Formula & Space group & System & Functional & Result \\
\hline
Sr2Pa(SH)S4 & No. 36 & - & DFT-r2SCAN & energy above hull (E_hull) 0.0 meV atom⁻¹; E_coh per atom 4.84 eV atom⁻¹; calculated density 4.41 g/cm3; formation energy with SOC -1.835 eV atom⁻¹ \\
SrAu3Si2 & No. 12 & - & DFT-r2SCAN & strontium electric field gradient (V_zz) -1.86 ×10²¹ V/m²; asymmetry parameter η of the Sr EFG tensor 0.97; absolute value of eQV_zz/h at the strontium nucleus 13.7 MHz; highest nuclear quadrupole resonance frequency of strontium 2.10 MHz \\
Ca6Bi2AsP & P21/c & Ca vacancy, site 4e at 0.36 0.2 0.05, in the growth that favours it most & r²SCAN+rVV10 with HSE06 band edges & defect formation energy at mid-gap 2.14 eV \\
ScRhBi2 & P4/nmm & - & DFT-HSE06 & largest unsigned sphere-projected magnetic moment among rhodium sites 0.30 μ_B \\
beta-Tl4CrI6 & - & - & DFT-HSE06 & calculated energy gap 2.5 eV \\
Ag2HgSiS4 & No. 31 & F_{S}, 2a site, fractional coordinates 0, 0.39, 0.87, growth limit where the defect forms most readily & r²SCAN with HSE06 band edges & formation energy at the VBM for charge state +1 -0.14 eV; formation energy at the VBM for charge state 0 1.19 eV; formation energy at the VBM for charge state -1 1.93 eV \\
Au2SnSb & No. 166 & - & DFT-PBEsol & a-axis length 4.062 Å; c lattice constant 18.92 Å; calculated density 11.69 g/cm3; average nearest-neighbor distance 2.826 Å \\
Pd4SnTe5 & C2/m & - & r²SCAN+rVV10 & CIELAB lightness L* 82; a* (CIELAB colour) -1; CIELAB b* (+ yellow, − blue) 3; C* (CIELAB color) 3 \\
Pt5InSi & P4/mmm & (112) surface & DFT-PBEsol & work function φ 5.2 eV \\
TaInF6 & No. 225 & - & r²SCAN+SOC & calculated minimum direct energy gap 3.974 eV \\
Sc2TiO5 & No. 63 & temp. 300 K & DFT-r2SCAN & frequency ω at which the normalized cumulative κ_L reaches 50% 83 cm-1; frequency ω at which the normalized cumulative κ_L reaches 90% 280 cm-1 \\
TaGe2 & P6422 & on the lattice of TaSi2 & DFT-HSE06 & frequency of the lowest Γ-point optical mode (negative values denote imaginary frequencies) 87.56 cm-1 \\